formula & space group & functional & result \\
\hline
CaIrMnSi2 & I-4m2 & MACE-MPA-0 (machine-learned potential) & volume of the conventional unit cell (Z = 2) 167.5 Å³ \\
Bi3NbO7 & C2221 & r2SCAN & cell volume V 655.2 Å³; number of atoms in the cell 44; volume per atom 14.89 Å³ \\
Bi$_{2}$Hg$_{3}$S$_{2}$Cl$_{8}$ & No. 12 & PBE & cell volume 857.1 Å³; number of atoms in the cell 30 \\
Te$_{2}$MoO$_{9}$ & No. 123 & PBE & cell volume V (Z = 1) 168.3 Å³; volume per atom 14.03 Å³ \\
MgPd$_{3}$In$_{3}$ & No. 166 & r2SCAN & volume of the conventional unit cell (hexagonal axes, 21 atoms) 399.2 Å³; volume per atom 19.01 Å³ \\
IrCu & P-6m2 & r2SCAN & cell volume (Z = 1) 26.36 Å³ \\
Tl$_{2}$HgSe$_{2}$ & No. 55 & rev-vdW-DF2 & conventional cell volume (10 atoms) 306.4 Å³ \\
Ru2Ni3Ag & P4/mmm & PBEsol & unit cell volume (6 atoms) 74.55 Å³; volume per atom 12.42 Å³ \\
AcHO2 & P21/m & PBEsol & unit cell volume 116.4 Å³; number of atoms in the cell 8 \\
LaThN2I & Cmcm & r2SCAN & volume of the conventional unit cell (Z = 4) 493.0 Å³ \\
LaSnC & P4/nmm & r2SCAN & volume of the conventional unit cell (6 atoms) 145.2 Å³ \\
MnAl$_{2}$ & No. 123 & optPBE-vdW & conventional cell volume 48.37 Å³; number of formula units Z 1 \\
BaZrO$_{3}$ (barium zirconate) & No. 74 & optPBE-vdW & volume of the unit cell (Z = 4) 303.5 Å³ \\
Cs$_{2}$GeI$_{2}$Br$_{4}$ & No. 123 & HSEsol & cell volume V (18 atoms) 661.9 Å³ \\
MnCoPd$_{3}$Ni$_{3}$ & No. 115 & PET-OMat-S (machine-learned potential) & unit cell volume 103.5 Å³; number of formula units Z 1 \\
GdMoN$_{3}$ & No. 63 & PBEsol & cell volume V 270.7 Å³; number of atoms in the cell 20 \\
CsAcOSe & No. 160 & AM05 & cell volume (hexagonal axes) 363.0 Å³; number of atoms in the cell 12 \\
Cr2Si & C2/m & r2SCAN & conventional cell volume 356.7 Å³; number of formula units Z 10 \\
CaAl$_{2}$B$_{2}$O$_{7}$ & No. 155 & PBEsol & volume of the conventional unit cell (hexagonal axes) 473.0 Å³; number of formula units Z 3 \\
Al & I41/amd & PET-OMat-S (machine-learned potential) & cell volume (4 atoms) 77.24 Å³; volume per atom 19.31 Å³ \\
B1 lanthanum monoselenide & - & MS2 & cell volume 223.0 Å³; number of formula units Z 4 \\
GaBiSe & C2/m & r2SCAN+D3(BJ) & cell volume V 344.4 Å³; number of atoms in the cell 12 \\
Zr$_{4}$HfCrN$_{6}$ & No. 12 & PBEsol & unit cell volume 300.5 Å³; number of formula units Z 2 \\
MgAl$_{2}$GeN$_{4}$ & No. 121 & r2SCAN+rVV10 & unit cell volume (Z = 2) 175.8 Å³; volume per atom 10.99 Å³ \\
Na5BrI4 & I4/mmm & PET-MAD-S 1.6 (machine-learned potential) & cell volume 637.5 Å³; number of formula units Z 2; volume per atom 31.88 Å³ \\
PbSi$_{3}$Ge$_{4}$ & No. 38 & PBE & cell volume (16 atoms) 391.7 Å³ \\
MgCd$_{2}$Te$_{3}$ & No. 186 & PBEsol & volume of the conventional unit cell 408.6 Å³; number of formula units Z 2; volume per atom 34.05 Å³ \\
MgScIn$_{5}$HfO$_{12}$ & No. 5 & MACE-MPA-0+D3(BJ) (machine-learned potential) & cell volume V 595.0 Å³; number of formula units Z 2 \\
YScInN$_{3}$ & No. 156 & vdW-DF2 & cell volume V (Z = 1) 84.08 Å³ \\
Zr$_{3}$ScS$_{4}$ & No. 221 & r2SCAN & unit cell volume 142.1 Å³; number of formula units Z 1 \\
SrAg$_{2}$PbCl$_{8}$ & No. 2 & r2SCAN+rVV10 & unit cell volume 315.0 Å³; number of formula units Z 1 \\
CaSnAs & No. 62 & r2SCAN & cell volume V 314.5 Å³; number of atoms in the cell 12; volume per atom 26.21 Å³ \\